{"formula": "Ca3Mg4Ga4", "sg": "Immm", "xc": "r²SCAN", "stiffness matrix element C44 [GPa]": 22.7, "stiffness matrix element C55 [GPa]": 29.9, "stiffness matrix element C66 [GPa]": 44.0}